First-principles data

amorphous SiTe; r²SCAN+rVV10 (remark: a learned potential made the glass); S_vib(300 K): 4.28 k_B per atom; zero-point energy per atom: 37.9 meV atom⁻¹
orthorhombic Cu9Ag intermetallic (Pmmm, orthorhombic); r2SCAN meta-GGA; energy above the hull (EAH): 42 meV atom⁻¹; E_coh per atom: 3.75 eV/atom; DOS at EF: 0.28 per eV per atom; unrenormalized Sommerfeld coefficient γ0: 6.6 mJ/(mol K²); crystal density: 9.36 g cm⁻³
tetragonal La2Mg3 intermetallic (P4/mmm, tetragonal); r2SCAN meta-GGA; energy above the hull (EAH): 53 meV atom⁻¹; E_coh per atom: 2.69 eV/atom; DOS at EF: 0.71 per eV per atom; unrenormalized Sommerfeld coefficient γ0: 8.35 mJ/(mol K²); crystal density: 3.89 g cm⁻³
ZnIn2Se4 (I-4); r²SCAN+rVV10; vibrational contribution to the entropy at 50 K: 43.4 J/(mol K); vibrational contribution to the entropy at 100 K: 109.2 J/(mol K); vibrational contribution to the entropy at 200 K: 207.9 J/(mol K); vibrational contribution to the entropy at 298 K: 273.0 J/(mol K); vibrational contribution to the entropy at 600 K: 392.0 J/(mol K); vibrational contribution to the entropy at 1000 K: 480.9 J/(mol K)
triclinic Co3Pt6Ni2Pd intermetallic (P-1, triclinic); PBEsol+DMFT; γel: 284.5 mJ/(mol K²)
orthorhombic PrZr2F11 (praseodymium zirconium fluoride) (Ibam, orthorhombic); r2SCAN meta-GGA; Cv (T = 50 K): 63 J/(mol K); Cv (T = 100 K): 150 J/(mol K); Cv (T = 200 K): 252 J/(mol K); Cv (T = 298 K): 295 J/(mol K); Cv (T = 600 K): 333 J/(mol K); Cv (T = 1000 K): 343 J/(mol K)
pure PdIn; r2SCAN meta-GGA; relative volume of formation: -15.39 %; formation enthalpy ΔHf: -110.50 kJ/mol; decomposition energy (compound minus competing phases): 0.14 kJ/mol; E-modulus: 91.400 GPa; bulk modulus: 133.7 GPa; elastic shear modulus: 33.0 GPa
rhombohedral Ir3Pt2P2 (iridium platinum phosphide) (R-3m, rhombohedral); PET-MAD, harmonic, on a structure that the potential relaxed and DFT didn't; ω_upper/ω_lower of the lowest phonon gap (MLIP, 1 if none): 1.47; ZPE (MLIP): 35.9 meV atom⁻¹; vibrational entropy at 298 K from a machine-learning potential: 221.2 J/(mol K)
tetragonal FeAlGe (iron aluminum germanide) (I4mm, tetragonal); PBEsol+DMFT; γel: 25.446 mJ/(mol K²)
Rh2NbGa (I4/mmm); r2SCAN meta-GGA; energy above the hull (EAH): 0.0 meV atom⁻¹; E_coh per atom: 5.73 eV/atom; DOS at EF: 0.35 per eV per atom; unrenormalized Sommerfeld coefficient γ0: 3.28 mJ/(mol K²); crystal density: 10.4 g cm⁻³
orthorhombic Co2 Ge1 N1 Sr1 (Cmcm, orthorhombic); r2SCAN meta-GGA; energy above the hull (EAH): 38 meV atom⁻¹; E_coh per atom: 4.39 eV/atom; DOS at EF: 0.37 per eV per atom; unrenormalized Sommerfeld coefficient γ0: 4.35 mJ/(mol K²); crystal density: 6.61 g cm⁻³
monoclinic Sr2NiPtO6 (strontium nickel platinum oxide) (C2/m, monoclinic); r²SCAN+U; energy above the hull (EAH): 42 meV atom⁻¹; DOS at EF: 0.36 per eV per atom; unrenormalized Sommerfeld coefficient γ0: 8.5 mJ/(mol K²); crystal density: 7.12 g cm⁻³; heat of formation with spin-orbit effects included: -1.818 eV/atom